compound; space group; functional; result
tetragonal Zn₂CsP₂; I4/mmm, No. 139; r2SCAN; total spin moment 0.00 μB/formula unit
orthorhombic GaCrAg₂F₈; Cmmm, No. 65; r2SCAN; magnetic moment per formula unit 3.0 μB